First-principles data

Calculations on ZnBe$_2$Te$_3$ (No. 44) with HSE06+D3 yield a net moment of 0.00 μB per formula unit.

Calculations on TaMnB$_2$ (No. 62) with r²SCAN yield a net moment of 0.00 μB per formula unit.